Calculated properties

r²SCAN+SOC predicts that NbFe4Au in F-43m has an orbital contribution to the Nb magnetic moment with spins oriented along the a axis of -0.029 μB, an orbital contribution to the Fe magnetic moment with spins oriented along the a axis of 0.043 μB and an orbital contribution to the Au magnetic moment with spins oriented along the a axis of 0.033 μB.